formula	space group	functional	remark	result
ZrBiSe	Immm	r2SCAN+SOC	-	unit cell volume (12 atoms) 300.4 Å³; volume per atom 25.03 Å³
Ga$_{2}$NSb	R3m, rhombohedral	CHGNet 0.3.0 (machine-learned potential)	doubtful: it relaxed to a cell whose proportions differ from the given one's by over 8%	unit cell volume (hexagonal axes) 222.0 Å³; number of atoms in the cell 12